r²SCAN with HSE06 band edges predicts that substitutional zirconium on the scandium site in spinel Sc2MgS4 (under the most favorable growth conditions for the defect) (remark: further charges may be stable) has a midgap formation energy of -0.54 eV.
r²SCAN with HSE06 band edges predicts that the iron interstitial in ZrO2 (space group No. 29) (under the most favorable growth conditions for the defect) (remark: further charges may be stable) has a midgap formation energy of 2.90 eV.
r²SCAN+rVV10 with HSE06 band edges gives the mercury vacancy in Hg3MgS4 (space group No. 215) (under the most favorable growth conditions for the defect) (remark: further charges may be stable) a midgap formation energy of 1.90 eV.
r²SCAN with HSE06 band edges gives P on Ge's site in 4H-Ge (space group P63/mmc) (site 4f at 1/3 2/3 0.16, in the growth that favours it most) a midgap formation energy of 0.53 eV.
r²SCAN with HSE06 band edges predicts that N vacancy in Zn4P6N12S (space group I-43m) (in equilibrium with the phases into which the crystal would decompose) (remark: further charges may be stable) has a midgap formation energy of 2.96 eV.
r²SCAN with HSE06 band edges predicts that substitutional selenium on the arsenic site in Zn3Cu6As4S12 (space group No. 146) (9b position, fractional coordinates 0.16, 0.12, 1.0, optimal growth conditions for forming the defect) (remark: further charges may be stable) has a midgap formation energy of 1.48 eV.
r²SCAN with HSE06 band edges predicts that substitutional magnesium on the zinc site in rutile ZnF2 (space group No. 136) (under the most favorable growth conditions for the defect) (remark: Its formation energy is below zero at every Fermi level, so either the crystal takes up this defect in bulk, or a competing phase that would limit it isn't listed) has a midgap formation energy of -0.11 eV.
r²SCAN+rVV10 with HSE06 band edges predicts that substitutional fluorine on the sulfur site in 1T-HfS2 (under the most favorable growth conditions for the defect) (remark: further charges may be stable) has a midgap formation energy of 0.27 eV.
r²SCAN with HSE06 band edges predicts that Zn on La's site in La2ZnTiO6 (space group P21/c) (in the growth that favours it most) has a midgap formation energy of 0.90 eV.
r²SCAN with HSE06 band edges gives interstitial H in baddeleyite-type NbON (space group P21/c) (in the growth that favours it most) a midgap formation energy of 0.57 eV.
r²SCAN with HSE06 band edges gives substitutional tellurium on the bismuth site in half-Heusler BiPdDy (under the most favorable growth conditions for the defect) a midgap formation energy of 0.65 eV.
r²SCAN+rVV10 with HSE06 band edges predicts that substitutional fluorine on the sulfur site in Ba2P2S6 (space group No. 14) (4e site, x = 0.14, y = 0.21, z = 0.96, in the growth limit that most favours the defect) (remark: further charges may be stable) has a midgap formation energy of 1.44 eV.
r²SCAN+rVV10 with HSE06 band edges gives substitutional chromium on the tin site in stannite-type SnCdCu2Te4 (under the most favorable growth conditions for the defect) a midgap formation energy of 1.00 eV.
r²SCAN with HSE06 band edges predicts that the sulfur vacancy in Mg2SeS (space group No. 156) (under the most favorable growth conditions for the defect) has a midgap formation energy of 1.04 eV.
r²SCAN with HSE06 band edges gives substitutional tin on the indium site in Al3InAs4 (space group No. 215) (under the most favorable growth conditions for the defect) a midgap formation energy of 0.17 eV.
r²SCAN with HSE06 band edges predicts that Sr on Ag's site in Dy3AgGeS7 (space group P63) (in the growth that favours it most) has a midgap formation energy of 2.97 eV.